Calculated properties

crystal & symmetry & method & result \\
\hline
Sc$_6$In$_2$BO & No. 225 & DFT (r2SCAN) & optical absorption per unit volume of a small spherical particle in water between 400 and 700 nm 16 μm²/μm³; optical absorption per unit volume of a small spherical particle in water between 700 and 1350 nm 4.1 μm²/μm³ \\
orthorhombic molybdenum nickel boride & - & DFT (r2SCAN) & average QTAIM charge of Mo 0.84 e; average QTAIM charge of Ni -0.28 e; average QTAIM charge of B -0.70 e \\